Simulation summary

Within r2SCAN+rVV10, Pu2CeI6 in C2/m, No. 12 is found to have a work function of the layer of 3.94 eV, a monolayer total magnetic moment of 14 μB per formula unit, a layer height h from lowest to highest nucleus of 4.52 angstrom, a bulk layer spacing d of 7.48 angstrom and a minimum interlayer atom–atom distance of 4.19 angstrom.